At the DFT (r2SCAN) level, Nb$_5$Ga$_{13}$ (space group Cmmm) shows a bulk modulus K of 138 GPa.
According to DFT (r2SCAN), Zr2RuRh (space group P4/mmm) has a bulk modulus K of 182 GPa.
According to DFT-PBEsol, Sr2Cu3Ge (space group R-3m) has a bulk modulus K of 62 GPa.
At the DFT (r2SCAN) level, Cu$_3$Mo$_2$O$_{10}$ (space group P2$_1$/c) shows a bulk modulus K of 36 GPa.
According to r²SCAN+rVV10, C$_{12}$H$_{14}$N$_4$NiO$_6$ (space group P-1) has a bulk modulus K of 19 GPa.
At the DFT (r2SCAN) level, La$_3$Ni$_2$Sn$_3$ (space group Cmcm) shows a bulk modulus K of 70 GPa.
At the r²SCAN+rVV10 level, Zr$_4$CTe$_5$ (space group C2/m) shows a bulk modulus K of 58 GPa.
According to DFT (r2SCAN), ordered ScIn$_{0.5}$Al$_{0.5}$ (space group Pmmm) has a bulk modulus K of 77 GPa.